DFT results

We ran r2SCAN meta-GGA on monoclinic AlNi3Fe (space group C2/m, monoclinic) and found that its resistivity times mean free path along worst axis is 15.9 ×10⁻¹⁶ Ω m² and its spin polarisation of current is 71 %.
We ran r2SCAN+rVV10 on rhombohedral V3TiSe8 (space group R-3m, rhombohedral) and found that its resistivity times mean free path along worst axis is 436 ×10⁻¹⁶ Ω m² and its spin polarisation of current is -33 %.
We ran r2SCAN meta-GGA on Sc2AuZn16 (space group R3m) and found that its resistivity times mean free path along worst axis is 22.9 ×10⁻¹⁶ Ω m².
When hexagonal Sn2Cu4Sc3 (space group P-62m, hexagonal) is calculated with r2SCAN meta-GGA, the resistivity times mean free path along worst axis is 17.1 ×10⁻¹⁶ Ω m².